Computed values

MgAs2Cl2 in P-3m1; HSE06 with spin-orbit coupling where it matters, averaged at 300 K; HSE06 mean hole effective mass mh* 0.35 m₀